formula, symmetry, theory, result
Au3Ag4Mg2, "C2/m, No. 12", r2SCAN, energy above hull 30 meV/atom; cohesive energy 3.06 eV/atom; states at Fermi level 0.25 per eV per atom; unenhanced Sommerfeld coefficient 5.40 mJ/(mol K²); density 11.39 g/cm³; formation energy with spin-orbit coupling -0.271 eV/atom
La7Ru4C9, C2/m, r2SCAN, energy above hull 0.0 meV/atom; cohesive energy 6.43 eV/atom; states at Fermi level 0.41 per eV per atom; unenhanced Sommerfeld coefficient 19.2 mJ/(mol K²); density 6.78 g/cm³
Al5Nb2Zr, "I4/mmm, No. 139", r2SCAN, energy above hull 43 meV/atom; cohesive energy 5.02 eV/atom; states at Fermi level 0.39 per eV per atom; unenhanced Sommerfeld coefficient 7.44 mJ/(mol K²); density 5.05 g/cm³
NbTaZr, "Imma, No. 74", r2SCAN, energy above hull 70 meV/atom; cohesive energy 6.63 eV/atom; states at Fermi level 1.76 per eV per atom; unenhanced Sommerfeld coefficient 12.42 mJ/(mol K²); density 10.02 g/cm³; formation energy with spin-orbit coupling 0.060 eV/atom
Ga4Ru2Sc3, "C2/m, No. 12", r2SCAN, energy above hull 40 meV/atom; cohesive energy 4.66 eV/atom; states at Fermi level 0.32 per eV per atom; unenhanced Sommerfeld coefficient 6.75 mJ/(mol K²); density 6.70 g/cm³
BaAu6Sn4, P-6, r2SCAN, energy above hull 41 meV/atom; cohesive energy 3.55 eV/atom; states at Fermi level 0.30 per eV per atom; unenhanced Sommerfeld coefficient 7.9 mJ/(mol K²); density 11.26 g/cm³; formation energy with spin-orbit coupling -0.309 eV/atom
Pd3RhHf4, "Pm, No. 6", r2SCAN, energy above hull 14 meV/atom; cohesive energy 6.13 eV/atom; states at Fermi level 0.69 per eV per atom; unenhanced Sommerfeld coefficient 13.04 mJ/(mol K²); density 12.9 g/cm³; formation energy with spin-orbit coupling -0.739 eV/atom
ZnAg2Mg3Y3, "P-62m, No. 189", r2SCAN, energy above hull 7 meV/atom; cohesive energy 3.04 eV/atom; states at Fermi level 0.68 per eV per atom; unenhanced Sommerfeld coefficient 14.49 mJ/(mol K²); density 4.94 g/cm³